Compound  Space group  Method  Remark  Result
Ca2AgSb  P4/mmm  r²SCAN+rVV10  -  total DOS at the Fermi energy calculated with SOC 0.28 per eV per atom
Td-MoTe2–PtS2 monolayer interface  -  r²SCAN+rVV10 with HSE06 band edges  this method failed a lab check: a barrier's change between two contacts, against spectra  electron barrier height 0.704 eV; hole barrier height 1.946 eV